formula, symmetry, system, functional, remark, calculated band gap [eV], expt.
Cd5STe4, No. 8, -, DFT-LDA, -, 0.33, -
C5H5BO4, No. 14, "+2.4% equibiaxial strain in (001), other strain components zero", GW (G0W0@r²SCAN), -, 5.49, -
Cs2SnF4I2, No. 139, -, HSE06 hybrid DFT, -, 4.14, -
YbCu3Mn4O12, Im-3, -, r²SCAN+U, -, 0.00, -
Cu3AsS4, No. 215, -, HSE06 hybrid DFT, -, 1.18, Cu3AsS4 (phase not stated): band gap 1.24 eV (298 K)
KPbCeBr6, P-31c, -, HSE06 hybrid DFT, -, 4.83, -
Ag2SnTe3, Imm2, -, HSE06 hybrid DFT, -, 0.00, Ag2SnTe3 (phase not stated): band gap 0.08 eV (electrical)
LuCuO2, No. 166, -, HSE06 hybrid DFT, -, 3.85, -
ZrTiGe2O8, No. 35, -, HSE06 hybrid DFT, -, 3.62, -
MnCd2, No. 123, cell parameters taken from MnAl2, DFT (PBEsol), -, 0.00, -
C7H5NO5, No. 2, -, r²SCAN+D3(BJ)-ATM, -, 2.74, -
KRbAsOF5, No. 44, -, AM05, -, 3.35, -
Cu2GaAlSe4, No. 82, -, HSE06 hybrid DFT, -, 1.79, "CuAl0.5Ga0.5Se2 (alloy): band gap 2.21 eV (single crystal, 10 K, from A exciton series, wavelength-modulated reflectivity)"
YScRhPt(110) slab, No. 99, film thickness 9.4 Å, HSE12s, -, 0.00, -
Rb3PbLa4Ta5O21, No. 11, -, HSE06 hybrid DFT, -, 4.98, -
Pm6TeO12, No. 148, -, r2SCAN meta-GGA, 4f levels left out, 3.35, -
FrCeCuS3, No. 63, -, HSE06 hybrid DFT, -, 1.79, -
D019 Fe3Ga, No. 194, "+1.6% equibiaxial strain in (10-10), other strain components zero", DFT (PBEsol), -, 0.00, -
Li2MgSiTe3Se, Pna21, -, HSE06 hybrid DFT, -, 2.55, -
SrCo4In2Ge4, No. 121, -, HSE06 hybrid DFT, -, 0.44, -
MgPt5P, No. 123, -, WC, -, 0.00, -
NaHf2VF11, No. 12, -, r²SCAN+U, -, 2.95, -
Ba2PbZrO6, Fm-3m, -, HSE06 hybrid DFT, -, 3.84, -
SrCa4Rh2, No. 46, -, r2SCAN meta-GGA, -, 0.00, -